First-principles data

MoS3 [#74] / PET-OMAD-S (machine-learned potential) / unit-cell volume: 295.9 Å³ / number of formula units Z: 4
AgAlSe2 [P3m1] / r2SCAN+rVV10 / volume of the unit cell: 84.48 Å³ / number of formula units Z: 1
Ge5MoRh4 [#123] / r2SCAN / unit-cell volume (10 atoms): 143.1 Å³
YHfPtPd [F-43m] / r2SCAN / volume of the unit cell: 313.1 Å³ / number of atoms in the cell: 16
C14H4Te12 [#4] / rVV10 / cell volume: 1292 Å³ / number of atoms in the cell: 60
AlGaP2 [#156] / PET-OMat-S (machine-learned potential) / cell volume: 83.58 Å³ / number of formula units Z: 1
Al2La2Ca [#65] / PBEsol / volume of the conventional unit cell (Z = 2): 308.1 Å³
Sn2Ir2Mg [#129] / HSE06 / cell volume: 202.0 Å³ / number of atoms in the cell: 10
fcc Ag / GFN1-xTB (tight binding) / unit cell volume (4 atoms): 75.65 Å³
Co3F8 [#12] / r2SCAN+U / cell volume: 262.9 Å³ / number of atoms in the cell: 22 / volume per atom: 11.95 Å³
InCs3Br6 [#225] / r2SCAN / conventional cell volume: 1760 Å³ / number of atoms in the cell: 40 / volume per atom: 43.99 Å³
RhThSb [#62] / r2SCAN+rVV10 / cell volume V (Z = 4): 282.6 Å³
CrRh3 [Pmmn] / PBEsol / volume of the conventional unit cell (8 atoms): 103.4 Å³ / volume per atom: 12.93 Å³
tetragonal CeC2 [I4/mmm] / MACE-MPA-0 (machine-learned potential) / conventional cell volume: 89.49 Å³ / number of formula units Z: 2
NbMoB4 [Immm] / r2SCAN / unit cell volume (Z = 2): 107.6 Å³
TlAsF4 [C2] / SevenNet-l3i5 (machine-learned potential) / unit cell volume: 251.7 Å³ / number of formula units Z: 2
MoNa3O4 [#31] / r2SCAN+U / unit-cell volume (16 atoms): 247.4 Å³
Pt4Pd4Si [#8] / PET-MAD-S 1.6 (machine-learned potential) / unit-cell volume (Z = 2): 266.6 Å³
high-temperature clinoenstatite (MgSiO3) [C2/c] / HSE06 / unit-cell volume (Z = 8): 432.8 Å³
AuPd [#166] / AM05 / cell volume V (hexagonal axes, Z = 3): 94.00 Å³ / volume per atom: 15.67 Å³
Rb2ScInI2Br4 [P-1] / r2SCAN / volume of the unit cell (10 atoms): 394.8 Å³
Nb5Ta3P8 [#156] / PET-OMat-S (machine-learned potential) / volume of the unit cell: 257.8 Å³ / number of formula units Z: 1 / volume per atom: 16.11 Å³
V2O5 [Pnma] / HSE06+D3 / conventional cell volume (Z = 4): 334.9 Å³
ordered AlP0.4As0.6 [#119] / vdW-DF2 / unit cell volume: 469.3 Å³ / number of atoms in the cell: 20